{"formula": "N-Nb2O5", "xc": "r2SCAN", "avg. Bader vol. (Nb) [Å^3]": 9.5, "avg. Bader vol. (O) [Å^3]": 15.4}
{"formula": "C10H10ClFN2OS", "sg": "P-1, #2", "xc": "r²SCAN+rVV10", "avg. Bader vol. (C) [Å^3]": 9.0, "avg. Bader vol. (H) [Å^3]": 5.5, "avg. Bader vol. (O) [Å^3]": 17.5, "avg. Bader vol. (N) [Å^3]": 13.5, "avg. Bader vol. (S) [Å^3]": 28.5, "avg. Bader vol. (Cl) [Å^3]": 30.0}
{"formula": "WTe4Cl", "sg": "P-1, #2", "xc": "r²SCAN+rVV10", "avg. Bader vol. (W) [Å^3]": 15.7, "avg. Bader vol. (Te) [Å^3]": 32.8, "avg. Bader vol. (Cl) [Å^3]": 29.7}
{"formula": "NiMn2Te3", "sg": "P21/m, #11", "xc": "r²SCAN+rVV10", "avg. Bader vol. (Ni) [Å^3]": 12.8, "avg. Bader vol. (Mn) [Å^3]": 13.7, "avg. Bader vol. (Te) [Å^3]": 35.7}
{"formula": "MgHgTe2", "sg": "P-4m2, #115", "xc": "r²SCAN+rVV10", "avg. Bader vol. (Mg) [Å^3]": 7.6, "avg. Bader vol. (Hg) [Å^3]": 29.7, "avg. Bader vol. (Te) [Å^3]": 49.4}
{"formula": "PrNiGe3", "sg": "Cmmm", "xc": "r2SCAN", "avg. Bader vol. (Pr) [Å^3]": 20.1, "avg. Bader vol. (Ni) [Å^3]": 14.2, "avg. Bader vol. (Ge) [Å^3]": 20.1}
{"formula": "La3Ag3Au", "sg": "Imm2, #44", "xc": "r2SCAN", "avg. Bader vol. (La) [Å^3]": 25.9, "avg. Bader vol. (Ag) [Å^3]": 27.8, "avg. Bader vol. (Au) [Å^3]": 27.8}
{"formula": "Y3Au3Bi4", "sg": "I-43d, #220", "xc": "r²SCAN+rVV10", "avg. Bader vol. (Y) [Å^3]": 16.8, "avg. Bader vol. (Au) [Å^3]": 26.7, "avg. Bader vol. (Bi) [Å^3]": 31.0}
{"formula": "Rh3Au2In8", "sg": "Cmmm", "xc": "r2SCAN", "avg. Bader vol. (Rh) [Å^3]": 20.0, "avg. Bader vol. (Au) [Å^3]": 25.5, "avg. Bader vol. (In) [Å^3]": 19.8}
{"formula": "BaYIn", "sg": "P4/nmm, #129", "xc": "r2SCAN", "avg. Bader vol. (Ba) [Å^3]": 35.8, "avg. Bader vol. (Y) [Å^3]": 21.6, "avg. Bader vol. (In) [Å^3]": 59.1}
{"formula": "MnCu6Ga2", "sg": "C2/m, #12", "xc": "r2SCAN", "avg. Bader vol. (Mn) [Å^3]": 11.3, "avg. Bader vol. (Cu) [Å^3]": 12.8, "avg. Bader vol. (Ga) [Å^3]": 14.6}
{"formula": "Cs6AlSb3", "sg": "P21/m, #11", "xc": "r²SCAN+rVV10", "avg. Bader vol. (Cs) [Å^3]": 40.1, "avg. Bader vol. (Al) [Å^3]": 15.8, "avg. Bader vol. (Sb) [Å^3]": 59.7}
{"formula": "TiPd3In", "sg": "C2/c, #15", "xc": "r2SCAN", "avg. Bader vol. (Ti) [Å^3]": 10.2, "avg. Bader vol. (Pd) [Å^3]": 17.8, "avg. Bader vol. (In) [Å^3]": 15.8}
{"formula": "C12H13ClN2OS", "sg": "P-1, #2", "xc": "r²SCAN+rVV10", "avg. Bader vol. (C) [Å^3]": 9.3, "avg. Bader vol. (H) [Å^3]": 6.1, "avg. Bader vol. (O) [Å^3]": 17.8, "avg. Bader vol. (N) [Å^3]": 11.6, "avg. Bader vol. (S) [Å^3]": 30.7, "avg. Bader vol. (Cl) [Å^3]": 29.9}
{"formula": "CaLaCoFeO6", "sg": "Pc", "xc": "r²SCAN+U", "avg. Bader vol. (Ca) [Å^3]": 11.4, "avg. Bader vol. (La) [Å^3]": 16.7, "avg. Bader vol. (Co) [Å^3]": 6.8, "avg. Bader vol. (Fe) [Å^3]": 7.0, "avg. Bader vol. (O) [Å^3]": 11.5}
{"formula": "MgTiF5", "sg": "C2/c, #15", "xc": "r²SCAN+U", "avg. Bader vol. (Mg) [Å^3]": 4.8, "avg. Bader vol. (Ti) [Å^3]": 8.3, "avg. Bader vol. (F) [Å^3]": 15.1}
{"formula": "C6H3Li2N3O7", "sg": "P21", "xc": "r²SCAN+rVV10", "avg. Bader vol. (Li) [Å^3]": 3.1, "avg. Bader vol. (C) [Å^3]": 7.6, "avg. Bader vol. (O) [Å^3]": 16.1, "avg. Bader vol. (N) [Å^3]": 11.6, "avg. Bader vol. (H) [Å^3]": 4.1}
{"formula": "LiTl2TaS4", "sg": "C2, #5", "xc": "r²SCAN+rVV10", "avg. Bader vol. (Li) [Å^3]": 4.1, "avg. Bader vol. (Tl) [Å^3]": 30.0, "avg. Bader vol. (Ta) [Å^3]": 14.5, "avg. Bader vol. (S) [Å^3]": 32.4}
{"formula": "TlFe3F9", "sg": "Amm2, #38", "xc": "r²SCAN+U", "avg. Bader vol. (Tl) [Å^3]": 32.8, "avg. Bader vol. (Fe) [Å^3]": 8.1, "avg. Bader vol. (F) [Å^3]": 15.1}
{"formula": "K10SrSi12", "sg": "I-43m, #217", "xc": "r2SCAN", "avg. Bader vol. (K) [Å^3]": 24.6, "avg. Bader vol. (Sr) [Å^3]": 15.7, "avg. Bader vol. (Si) [Å^3]": 34.9}
{"formula": "La6SbAs3S2", "sg": "C2/m, #12", "xc": "r²SCAN+rVV10", "avg. Bader vol. (La) [Å^3]": 23.2, "avg. Bader vol. (Sb) [Å^3]": 40.7, "avg. Bader vol. (As) [Å^3]": 35.0, "avg. Bader vol. (S) [Å^3]": 31.3}
{"formula": "Lu2TlC", "sg": "P63/mmc, #194", "xc": "r2SCAN", "avg. Bader vol. (Lu) [Å^3]": 15.2, "avg. Bader vol. (Tl) [Å^3]": 35.3, "avg. Bader vol. (C) [Å^3]": 18.2}
{"formula": "super-tetragonal BiFeO3", "xc": "r²SCAN+U", "avg. Bader vol. (Bi) [Å^3]": 18.7, "avg. Bader vol. (Fe) [Å^3]": 8.5, "avg. Bader vol. (O) [Å^3]": 13.0}
{"formula": "Sc3VRu4", "sg": "P4/mmm, #123", "xc": "r2SCAN", "avg. Bader vol. (Sc) [Å^3]": 9.8, "avg. Bader vol. (V) [Å^3]": 9.8, "avg. Bader vol. (Ru) [Å^3]": 21.2}